{"formula": "Hg5MnSe2Te4", "sg": "No. 156", "xc": "PBEsol", "remark": "not the ground state", "volume of the unit cell (12 atoms) [Å³]": 381.5}
{"formula": "MgPbZn2Se4", "sg": "I-42m", "xc": "BEEF-vdW", "volume of the unit cell [Å³]": 459.5, "number of atoms in the cell": 16}
{"formula": "argutite (GeO2)", "xc": "PBEsol", "volume of the unit cell [Å³]": 56.91, "number of formula units Z": 2}
{"formula": "PtCoNi2Si2", "sg": "P3m1", "xc": "PBE", "volume of the unit cell (6 atoms) [Å³]": 71.18, "volume per atom [Å³]": 11.86}
{"formula": "Hg4Se2Te3Zn", "sg": "No. 160", "xc": "GAM", "volume of the unit cell (hexagonal axes) [Å³]": 1057, "number of formula units Z": 3}
{"formula": "In2SSe5", "sg": "No. 1", "xc": "rVV10", "volume of the unit cell [Å³]": 230.4, "number of formula units Z": 1}
{"formula": "Ru2B3", "sg": "P63/mmc", "xc": "r2SCAN", "volume of the unit cell [Å³]": 93.71, "number of atoms in the cell": 10}
{"formula": "Cr2Ga3La3O12", "sg": "No. 230", "xc": "r2SCAN", "volume of the unit cell [Å³]": 2027, "number of atoms in the cell": 160}
{"formula": "In2NiO5", "sg": "No. 63", "xc": "r²SCAN+U", "volume of the unit cell [Å³]": 728.3, "number of atoms in the cell": 64}
{"formula": "NbZrTi2Si4", "sg": "Pm", "xc": "PBEsol", "volume of the unit cell (8 atoms) [Å³]": 123.2}
{"formula": "Mg5Ir2Cu", "sg": "Pbam", "xc": "r2SCAN", "volume of the unit cell (Z = 2) [Å³]": 255.7}
{"formula": "AgInPdPt", "sg": "No. 47", "xc": "r2SCAN", "volume of the unit cell (4 atoms) [Å³]": 66.52}